Calculated properties

tetragonal Cu2AuTaTe4 [P-42m] was studied in r²SCAN+rVV10, where its shear modulus μ equals 22 GPa and its Young's modulus equals 56 GPa. β-LuAlB4 was studied in r2SCAN, where its net spin moment equals 0.0 μ_B/atom.